Os4FeGa5 (P4/mmm), -1.6% biaxial strain in the (110) plane; PBEsol+DMFT; γ: 26.05 mJ/(mol K²)
CoSn4 (Ccce), on the lattice of AuSn4; PBEsol+DMFT; γ: 8.355 mJ/(mol K²)
MoAlSi (P3212); PBEsol+DMFT; γ: 4.677 mJ/(mol K²)
MoCo5 (Cmmm); PBEsol+DMFT; γ: 49.212 mJ/(mol K²)